Formula	Symmetry	System	Method	Result
ZrAuAl	F-43m	-	PET-MAD-S 1.6 (machine-learned potential)	lowest ω_opt(Γ) (< 0 if imaginary) 178.2 1/cm; average lattice thermal conductivity at 300 K 16.04 W/m-K; average κL at 300 K (isotopically pure) 16.19 W/m-K
SnSb2Te4	R-3m	biaxial ε∥ = -1.2%, (0001) plane	BEEF-vdW	lowest ω_opt(Γ) (< 0 if imaginary) 30.34 1/cm
pyrite-type tin(IV) oxide	Pa-3	+0.5% axial strain in the [111] direction	r2SCAN	lowest ω_opt(Γ) (< 0 if imaginary) 109.3 1/cm
Mg3Zn3S2Se4	Cm	+2% axial strain in the [010] direction	PBEsol	lowest ω_opt(Γ) (< 0 if imaginary) 51.11 1/cm
CdInGaSe2Te2	C2	P = 3 GPa	r2SCAN	lowest ω_opt(Γ) (< 0 if imaginary) 48.85 1/cm; mean electronic dielectric constant ε∞ 7.770; mean long-wavelength refractive index 2.787
Na2CaSnCl6	R3	-	r2SCAN	lowest ω_opt(Γ) (< 0 if imaginary) 71.11 1/cm
Hf2RhCu3	P4mm	P = 16 GPa	PBEsol	lowest ω_opt(Γ) (< 0 if imaginary) 89.11 1/cm
Ge2STe	R-3m	-	r2SCAN	lowest ω_opt(Γ) (< 0 if imaginary) -155.2 1/cm
chalcopyrite AgAlS2	I-42d	+2.4% biaxial strain in the (110) plane	r2SCAN	lowest ω_opt(Γ) (< 0 if imaginary) 36.89 1/cm
beryllium monosulfide	P42/mnm	-	r2SCAN	lowest ω_opt(Γ) (< 0 if imaginary) 72.99 1/cm; average lattice thermal conductivity at 300 K 67.19 W/m-K; 300 K lattice thermal conductivity (LTC) transverse to the c axis 53.08 W/m-K; κL along the c axis at 300 K 95.40 W/m-K; average κL at 300 K (isotopically pure) 70.21 W/m-K
CdZn4S3Te2	R3m	+1.5% biaxial strain in the (11-20) plane, other dimensions held	Stillinger-Weber (force field)	lowest ω_opt(Γ) (< 0 if imaginary) 35.77 1/cm
RbLiWO4	I-4	-	PBEsol	lowest ω_opt(Γ) (< 0 if imaginary) 65.33 1/cm
PdNiSn4	P4/mmm	-	PET-OMat-S (machine-learned potential)	lowest ω_opt(Γ) (< 0 if imaginary) 55.53 1/cm
NaAlAsH	P63mc	P = 12 GPa	HSE06	lowest ω_opt(Γ) (< 0 if imaginary) 92.11 1/cm
SrC2	C2/m	-	r2SCAN	lowest ω_opt(Γ) (< 0 if imaginary) 63.30 1/cm
Pb2SnGeP4	I-4	-	PBEsol	lowest ω_opt(Γ) (< 0 if imaginary) 36.78 1/cm
Sr3Sc2O5S	P4/mmm	+2.25% biaxial strain in the (001) plane, other dimensions held	r2SCAN	lowest ω_opt(Γ) (< 0 if imaginary) -38.98 1/cm; mean electronic dielectric constant ε∞ 4.187; mean long-wavelength refractive index 2.046; optical birefringence (extraordinary minus ordinary) -0.005
GaAl3AsSb3	R3m	+3% uniaxial strain along [1-100]	PBEsol	lowest ω_opt(Γ) (< 0 if imaginary) 38.59 1/cm
TiPdCuIn	F-43m	-	PET-OMat-S (machine-learned potential)	lowest ω_opt(Γ) (< 0 if imaginary) 108.5 1/cm
In3GaTe2Se2	R3m	+2.25% [1-100]/[11-20] shear strain	r2SCAN+D3(BJ)	lowest ω_opt(Γ) (< 0 if imaginary) 17.11 1/cm
AuPS2	Pm	biaxial ε∥ = -1%, (100) plane	r2SCAN+D3(BJ)	lowest ω_opt(Γ) (< 0 if imaginary) 102.3 1/cm
La2Mn2O3S2	I4/mmm	on the lattice of La2Fe2O3S2	PBEsol	lowest ω_opt(Γ) (< 0 if imaginary) 75.58 1/cm
AgCuZnSiSe4	I-4	biaxial ε∥ = -1%, (100) plane	HSE06	lowest ω_opt(Γ) (< 0 if imaginary) 50.38 1/cm
Fr4Na4Te3Se	I4mm	+3% uniaxial strain along [110]	r2SCAN	lowest ω_opt(Γ) (< 0 if imaginary) 26.76 1/cm